## ThB2C [R-3m]
r²SCAN results
net moment: 0.00 μB per formula unit

## rhombohedral VGaMn3Se8 [R3m]
LDA results
remark: other calculations of this phase find no net moment
magnetic moment: 5.13 μB/formula unit

## monoclinic NbBaRbSe4 [P21/m]
PBE results
magnetic moment: 0.00 μB per formula unit

## monoclinic VGaO4 [C2/m]
r2SCANh results
net moment: 0.00 μB/formula unit

## rhombohedral RhOsBa2O6 [R-3]
HSE06 results
remark: another spin order may be lower
total spin moment: 3.0 μB per formula unit

## La2TiTe4Se [Pnma]
r2SCAN+rVV10 results
net magnetic moment: 0.00 μB per formula unit

## monoclinic Lu3GeS2 [C2/c]
r²SCAN results
magnetic moment: 0.00 μB per formula unit

## tetragonal Bi8Cu3Pr4 [P-42m]
r²SCAN results
remark: 4f moments left out
total spin moment: 0.00 μB/formula unit

## rhombohedral Nb2Ti2LaLi3O12 [R3]
r²SCAN results
magnetic moment: 0.00 μB/formula unit

## tetragonal Mo4FeCr7V2Ta2 [I-42m]
HLE17 results
remark: doubtful; another spin order may be lower
magnetic moment: 25.92 μB per formula unit

## orthorhombic CrTiO3F2 [Cmcm]
PBE+U results
remark: another spin order may be lower
net magnetic moment: 2.00 μB per formula unit

## trigonal Sn3MgAs2Br2 [P-3m1]
r2SCAN+rVV10 results
magnetic moment per formula unit: 0.00 μB

## monoclinic Cs2I5Br [P21/m]
r2SCAN+rVV10 results
magnetic moment: 0.00 μB per formula unit

## monoclinic Pu2Rb5F12 [C2/m]
r²SCAN results
net moment: 9.00 μB/formula unit

## tetragonal ScLiO2 [I41/amd]
PBE results
net moment: 0.00 μB per formula unit

## hexagonal V2Pd3Sb4 [P63/mmc]
PBE results
remark: another spin order may be lower
net moment: 0.6 μB/formula unit

## Zr3Al [Pm-3n]
r²SCAN results
total magnetic moment: 0.38 μB/formula unit

## rhombohedral Zr10Hf2YC8O8 [R-3m]
r²SCAN results
magnetic moment: 0.00 μB/formula unit

## orthorhombic VIr2Te2 [Pnma]
r2SCAN+rVV10 results
net moment per formula unit: 0.00 μB

## monoclinic CuRhCo6Ta4 [Cm]
PBE results
remark: another spin order may be lower
total spin moment: 2.23 μB per formula unit

## cubic Ru3ScC [Pm-3m]
r²SCAN results
total magnetic moment: 0.00 μB per formula unit

## triclinic V2FeMn3F12 [P-1]
r2SCAN+U results
magnetic moment: 1.00 μB/formula unit

## tetragonal RbBC4N4 [I41/a]
r²SCAN results
magnetic moment: 0.00 μB per formula unit

## Mn2Ni3 [C2/m]
BEEF-vdW results
net magnetic moment: 0.18 μB/formula unit